DFT results

Crystal & Symmetry & Theory & Result \\
\hline
La10Ga3Te3 & P-62m & r²SCAN & E_hull 78 meV atom⁻¹; cohesive energy 4.32 eV per atom; density of states at the Fermi level 0.83 per eV per atom; bare linear specific-heat coefficient γb 31.5 mJ/(mol K²); D_calc 6.40 g cm⁻³; formation energy E_f calculated with spin–orbit coupling (SOC) -0.903 eV per atom \\
Cs2InBi2 & C2/m & r2SCAN+rVV10 & E_hull 53 meV atom⁻¹; cohesive energy 2.31 eV per atom; density of states at the Fermi level 0.30 per eV per atom; bare linear specific-heat coefficient γb 3.55 mJ/(mol K²); D_calc 6.25 g cm⁻³; formation energy E_f calculated with spin–orbit coupling (SOC) -0.481 eV per atom \\
LiPdPb & P63/mmc & r²SCAN & E_hull 20 meV atom⁻¹; cohesive energy 3.25 eV per atom; density of states at the Fermi level 0.33 per eV per atom; bare linear specific-heat coefficient γb 2.31 mJ/(mol K²); D_calc 9.45 g cm⁻³; formation energy E_f calculated with spin–orbit coupling (SOC) -0.407 eV per atom \\
SrMgCuZn2 & Imm2 & r²SCAN & E_hull 69 meV atom⁻¹; cohesive energy 2.20 eV per atom; density of states at the Fermi level 0.54 per eV per atom; bare linear specific-heat coefficient γb 6.35 mJ/(mol K²); D_calc 4.86 g cm⁻³ \\
Ca2Au7Zn12 & P-6 & r²SCAN & E_hull 0.0 meV atom⁻¹; cohesive energy 2.55 eV per atom; density of states at the Fermi level 0.34 per eV per atom; bare linear specific-heat coefficient γb 17.0 mJ/(mol K²); D_calc 10.14 g cm⁻³; formation energy E_f calculated with spin–orbit coupling (SOC) -0.385 eV per atom \\
Ir2NbGa & P4/mmm & r²SCAN & E_hull 23 meV atom⁻¹; cohesive energy 6.49 eV per atom; density of states at the Fermi level 0.39 per eV per atom; bare linear specific-heat coefficient γb 3.68 mJ/(mol K²); D_calc 15.33 g cm⁻³; formation energy E_f calculated with spin–orbit coupling (SOC) -0.594 eV per atom \\
Y3Ag & Pnma & r²SCAN & E_hull 33 meV atom⁻¹; cohesive energy 3.94 eV per atom; density of states at the Fermi level 0.64 per eV per atom; bare linear specific-heat coefficient γb 6.04 mJ/(mol K²); D_calc 5.34 g cm⁻³ \\
CoMnFeS4 & P4122 & r²SCAN & E_hull 60 meV atom⁻¹; cohesive energy 4.14 eV per atom; density of states at the Fermi level 0.55 per eV per atom; bare linear specific-heat coefficient γb 9.03 mJ/(mol K²); D_calc 4.14 g cm⁻³ \\